Sr3P6O6N8 [P-3]
functional: DFT-r2SCAN
heat capacity Cv at 50 K: 55 J/(mol K)
heat capacity Cv at 100 K: 138 J/(mol K)
heat capacity Cv at 200 K: 267 J/(mol K)
heat capacity Cv at 298 K: 352 J/(mol K)
heat capacity Cv at 600 K: 483 J/(mol K)
heat capacity Cv at 1000 K: 536 J/(mol K)

ErPt4In [F-43m, No. 216]
functional: DFT-r2SCAN
remark: 4f levels left out
E_above_hull: 102 meV/atom
DOS(EF): 0.59 per eV per atom
Sommerfeld constant without mass enhancement: 8.28 mJ/(mol K²)
density: 16.32 g/cm^3
formation energy per atom including spin-orbit coupling: -0.846 eV atom⁻¹

Y2Cu(SO4)2(TeO3)2 [P-1, No. 2]
functional: DFT-r2SCAN
vibrational entropy S_vib at T = 50 K: 32 J/(mol K)
vibrational entropy S_vib at T = 100 K: 113 J/(mol K)
vibrational entropy S_vib at T = 200 K: 277 J/(mol K)
vibrational entropy S_vib at T = 298 K: 410 J/(mol K)
vibrational entropy S_vib at T = 600 K: 706 J/(mol K)
vibrational entropy S_vib at T = 1000 K: 953 J/(mol K)

Pd4Au3Zn2 [C2/m]
functional: DFT-r2SCAN
E_above_hull: 54 meV/atom
atomisation energy per atom: 3.60 eV atom⁻¹
DOS(EF): 0.27 per eV per atom
Sommerfeld constant without mass enhancement: 5.76 mJ/(mol K²)
density: 13.68 g/cm^3
formation energy per atom including spin-orbit coupling: -0.310 eV atom⁻¹

VBO4 [P3121, No. 152], element: V
functional: harmonic phonons in HSE06 (as a correction to r2SCAN's)
upper edge divided by lower edge of the lowest-frequency gap in the HSE06 phonon spectrum (set to 1 without a gap): 1.4
zero-point vibrational energy calculated with HSE06: 100.7 meV/atom
lattice vibrational entropy at 298 K from HSE06 harmonic phonons: 87.0 J/(mol K)
lattice heat capacity at 298 K from HSE06 harmonic phonons: 90.0 J/(mol K)
centroid of the V partial vibrational density of states (VDOS) in HSE06: 447 cm⁻¹
HSE06-calculated mean force constant of the vanadium sublattice: 880 N/m

BaSrRu2O6 [Imm2, No. 44], +1.5% strain along [001], no Poisson relaxation
functional: PBEsol+DMFT
electronic specific heat coefficient: 74.05 mJ/(mol K²)

antiperovskite Mn3SnN
functional: DFT-r2SCAN
E_above_hull: 0.0 meV/atom
atomisation energy per atom: 3.88 eV atom⁻¹
DOS(EF): 0.32 per eV per atom
Sommerfeld constant without mass enhancement: 3.75 mJ/(mol K²)
density: 7.24 g/cm^3
formation energy per atom including spin-orbit coupling: -0.331 eV atom⁻¹

ZnIn2TeS3 [P2/m, No. 10]
functional: r2SCAN+rVV10
vibrational entropy S_vib at T = 50 K: 37.1 J/(mol K)
vibrational entropy S_vib at T = 100 K: 93.1 J/(mol K)
vibrational entropy S_vib at T = 200 K: 184.1 J/(mol K)
vibrational entropy S_vib at T = 298 K: 246.4 J/(mol K)
vibrational entropy S_vib at T = 600 K: 364.0 J/(mol K)
vibrational entropy S_vib at T = 1000 K: 452.2 J/(mol K)

YB4 [P4/mbm]
functional: r2SCAN, quasi-harmonic to first order, at constant pressure, with the electrons' part, if any
heat capacity at constant pressure at 300 K (r2SCAN): 73.0 J/(mol K)

ErCu4Cd [F-43m, No. 216]
functional: DFT-r2SCAN
E_above_hull: 0.0 meV/atom
DOS(EF): 0.44 per eV per atom
Sommerfeld constant without mass enhancement: 6.18 mJ/(mol K²)
density: 9.88 g/cm^3

TiZrC [R-3m, No. 166]
functional: PBEsol+DMFT
remark: doubtful: differences from other cells or methods may come from unequal k-meshes, smearings or other settings
electronic specific heat coefficient: 3.876 mJ/(mol K²)

Ta2CrIr [P4/mmm, No. 123], at p = 4 GPa
functional: PBEsol+DMFT
electronic specific heat coefficient: 6.852 mJ/(mol K²)

Ta4AlC3 [P63/mmc, No. 194]
functional: DFT-r2SCAN
E_above_hull: 76 meV/atom
atomisation energy per atom: 7.87 eV atom⁻¹
DOS(EF): 0.24 per eV per atom
Sommerfeld constant without mass enhancement: 4.48 mJ/(mol K²)
density: 12.85 g/cm^3
formation energy per atom including spin-orbit coupling: -0.585 eV atom⁻¹
experimental value: density 13.2 g/cm³ (β, 413 MAX phase)

A15 Mo3Pt
functional: PBEsol+DMFT
electronic specific heat coefficient: 11.804 mJ/(mol K²)

Ru2IrNi2Al5 [P4mm]
functional: PBEsol+DMFT
electronic specific heat coefficient: 9.61 mJ/(mol K²)

SrBi2O6 [P-31m, No. 162]
functional: r2SCAN, quasi-harmonic to first order, at constant pressure, with the electrons' part, if any
heat capacity at constant pressure at 300 K (r2SCAN): 180.9 J/(mol K)

YIrZn [Pnma, No. 62]
functional: DFT-r2SCAN
E_above_hull: 0.0 meV/atom
atomisation energy per atom: 4.99 eV atom⁻¹
DOS(EF): 0.47 per eV per atom
Sommerfeld constant without mass enhancement: 3.30 mJ/(mol K²)
density: 10.19 g/cm^3
formation energy per atom including spin-orbit coupling: -0.728 eV atom⁻¹

BaMg2Sb2 [I4/mmm, No. 139]
functional: DFT-PBEsol
lowest zone-center optical phonon frequency (negative if imaginary): 55.07 cm⁻¹
average linear thermal expansion coefficient at 300 K: 17.57 ppm/K
linear thermal expansion coefficient perpendicular to the c axis at 300 K: 18.96 ppm/K
linear thermal expansivity along c at 300 K: 14.78 ppm/K
Grüneisen constant γ at 300 K: 1.475
isobaric heat capacity at 300 K: 121.90 J/(mol K)

Ba6PdAu [R-3]
functional: DFT-r2SCAN
E_above_hull: 5 meV/atom
atomisation energy per atom: 2.86 eV atom⁻¹
DOS(EF): 0.74 per eV per atom
Sommerfeld constant without mass enhancement: 13.92 mJ/(mol K²)
density: 4.45 g/cm^3
formation energy per atom including spin-orbit coupling: -0.386 eV atom⁻¹

Pt3SnSb5 [P2/m, No. 10]
functional: DFT-r2SCAN
E_above_hull: 0.0 meV/atom
atomisation energy per atom: 4.19 eV atom⁻¹
DOS(EF): 0.22 per eV per atom
Sommerfeld constant without mass enhancement: 4.59 mJ/(mol K²)
density: 10.21 g/cm^3
formation energy per atom including spin-orbit coupling: -0.511 eV atom⁻¹

Y3Mg3Rh2Pt [P-62m]
functional: DFT-r2SCAN
E_above_hull: 8 meV/atom
atomisation energy per atom: 4.56 eV atom⁻¹
DOS(EF): 0.65 per eV per atom
Sommerfeld constant without mass enhancement: 13.86 mJ/(mol K²)
density: 6.58 g/cm^3
formation energy per atom including spin-orbit coupling: -0.767 eV atom⁻¹

VFe4Pd [F-43m, No. 216]
functional: PBEsol+DMFT
electronic specific heat coefficient: 179.76 mJ/(mol K²)

ZnTi4N2S [P-6m2, No. 187]
functional: DFT-r2SCAN
E_above_hull: 58 meV/atom
atomisation energy per atom: 5.53 eV atom⁻¹
DOS(EF): 0.48 per eV per atom
Sommerfeld constant without mass enhancement: 9.12 mJ/(mol K²)
density: 5.24 g/cm^3

La5Ni6In11 [Cmmm, No. 65]
functional: DFT-r2SCAN
E_above_hull: 0.0 meV/atom
atomisation energy per atom: 3.88 eV atom⁻¹
DOS(EF): 0.33 per eV per atom
Sommerfeld constant without mass enhancement: 17.4 mJ/(mol K²)
density: 7.94 g/cm^3

Hf2AuAl3 [Fmmm, No. 69]
functional: DFT-r2SCAN
E_above_hull: 71 meV/atom
atomisation energy per atom: 5.01 eV atom⁻¹
DOS(EF): 0.28 per eV per atom
Sommerfeld constant without mass enhancement: 3.90 mJ/(mol K²)
density: 9.93 g/cm^3
formation energy per atom including spin-orbit coupling: -0.534 eV atom⁻¹

NiMn2Se4 [C2/m, No. 12]
functional: DFT-r2SCAN
E_above_hull: 33 meV/atom
atomisation energy per atom: 3.68 eV atom⁻¹
DOS(EF): 0.32 per eV per atom
Sommerfeld constant without mass enhancement: 5.25 mJ/(mol K²)
density: 6.04 g/cm^3

SbP5 [Cm]
functional: r2SCAN+rVV10
vibrational entropy S_vib at T = 50 K: 22.8 J/(mol K)
vibrational entropy S_vib at T = 100 K: 57.0 J/(mol K)
vibrational entropy S_vib at T = 200 K: 118.8 J/(mol K)
vibrational entropy S_vib at T = 298 K: 167.4 J/(mol K)
vibrational entropy S_vib at T = 600 K: 264.0 J/(mol K)
vibrational entropy S_vib at T = 1000 K: 338.4 J/(mol K)

AuIn3O6 [P-1, No. 2]
functional: DFT-r2SCAN
vibrational entropy S_vib at T = 50 K: 16 J/(mol K)
vibrational entropy S_vib at T = 100 K: 57 J/(mol K)
vibrational entropy S_vib at T = 200 K: 142 J/(mol K)
vibrational entropy S_vib at T = 298 K: 214 J/(mol K)
vibrational entropy S_vib at T = 600 K: 366 J/(mol K)
vibrational entropy S_vib at T = 1000 K: 489 J/(mol K)

HfGeF8 [Cccm, No. 66]
functional: PET-MAD, harmonic, on a structure that the potential relaxed and DFT didn't
first phononic band gap edge ratio from a machine-learned interatomic potential (upper/lower, 1 when there is no gap): 1.03
ZPE (MLIP): 59.8 meV/atom
harmonic lattice entropy at 298 K from ML force field phonons: 220 J/(mol K)

MoSeCl [F-43m, No. 216]
functional: r2SCAN+rVV10, harmonic
upper edge divided by lower edge of the lowest-frequency gap in the r2SCAN phonon spectrum (set to 1 without a gap): 1.15
zero-point energy (r2SCAN): 38.8 meV/atom
phonon entropy at 298 K calculated with r2SCAN: 85.5 J/(mol K)

ZrPd6Au2 [P42/mnm, No. 136]
functional: DFT-r2SCAN
E_above_hull: 0.0 meV/atom
atomisation energy per atom: 4.59 eV atom⁻¹
DOS(EF): 0.38 per eV per atom
Sommerfeld constant without mass enhancement: 7.92 mJ/(mol K²)
density: 12.98 g/cm^3
formation energy per atom including spin-orbit coupling: -0.470 eV atom⁻¹

NiPt6Si2 [C2/m]
functional: DFT-r2SCAN
E_above_hull: 95 meV/atom
atomisation energy per atom: 5.81 eV atom⁻¹
DOS(EF): 0.46 per eV per atom
Sommerfeld constant without mass enhancement: 9.72 mJ/(mol K²)
density: 16.66 g/cm^3
formation energy per atom including spin-orbit coupling: -0.440 eV atom⁻¹